Calculated properties

LiSbTe3O12 [No. 3]
functional: r²SCAN
E_above_hull: 17 meV per atom
cohesive energy: 3.84 eV/atom
mass density: 5.57 g/cm3
formation energy E_f calculated with spin–orbit coupling (SOC): -1.173 eV/atom

CsTl2YF6 [No. 148]
functional: r²SCAN
E_above_hull: 49 meV per atom
cohesive energy: 4.53 eV/atom
mass density: 5.54 g/cm3
formation energy E_f calculated with spin–orbit coupling (SOC): -3.063 eV/atom

Cs2Sc2TiS6 [No. 12]
functional: r2SCAN+rVV10
E_above_hull: 29 meV per atom
cohesive energy: 4.93 eV/atom
mass density: 3.45 g/cm3

RbAgH2 [No. 122]
functional: r²SCAN
E_above_hull: 15 meV per atom
cohesive energy: 2.19 eV/atom
mass density: 4.64 g/cm3